{"formula": "TiW7", "sg": "P4/mmm", "xc": "PBEsol+DMFT", "computed band-gap energy [eV]": 0.00}
{"formula": "LiSrP", "sg": "P4/nmm, #129", "xc": "DD-r²SCANH", "computed band-gap energy [eV]": 1.71}
{"formula": "orthorhombic perovskite SrZrO3", "sg": "Pnma, #62", "xc": "HSE06", "computed band-gap energy [eV]": 5.31}
{"formula": "RbY(TeO3)2", "sg": "Pnma, #62", "case": "using the r²SCAN-relaxed structure", "xc": "PBE0", "computed band-gap energy [eV]": 5.03}
{"formula": "Mg2Ag2Ga2SeS5", "sg": "P1", "xc": "r²SCAN+D3(BJ)", "computed band-gap energy [eV]": 1.45}
{"formula": "Mn4SiO7", "sg": "P63, #173", "xc": "HSE06", "computed band-gap energy [eV]": 2.43}
{"formula": "Ti4CAs2P", "sg": "P-3m1, #164", "xc": "r²SCAN", "computed band-gap energy [eV]": 0.00}
{"formula": "CoAsO4", "sg": "C2/m, #12", "case": "(100) biaxial strain, ε = +1.2%", "xc": "HSE06+D3(BJ)", "computed band-gap energy [eV]": 4.17}
{"formula": "YRh2Si4", "sg": "Pnma, #62", "xc": "r²SCAN", "computed band-gap energy [eV]": 0.00}
{"formula": "V10Si3O16", "sg": "R-3m, #166", "xc": "r²SCAN+U", "computed band-gap energy [eV]": 2.03}
{"formula": "Sc4Ag2TlAl", "sg": "R-3m, #166", "xc": "PBEsol", "computed band-gap energy [eV]": 0.00}
{"formula": "epsilon-FeSi", "case": "(110) biaxial strain, ε = -1.5%", "xc": "LDA", "remark": "doubtful: the gap is so narrow that the bands may be crossed or inverted", "computed band-gap energy [eV]": 0.10, "expt.": "unstrained FeSi (B20, P213): band gap 0.05 eV (at low temperature, approximate)"}
{"formula": "RbPbIO6", "sg": "P6322", "xc": "r²SCANh", "computed band-gap energy [eV]": 2.95}
{"formula": "KCuPdS5", "sg": "P21/m, #11", "xc": "HSE06", "computed band-gap energy [eV]": 1.98}
{"formula": "CaBePu2N4", "sg": "Cmcm", "xc": "HSE06", "computed band-gap energy [eV]": 0.71}
{"formula": "AgAuGa2Se4", "sg": "P2/m", "xc": "DD-RSH-CAM", "computed band-gap energy [eV]": 3.91}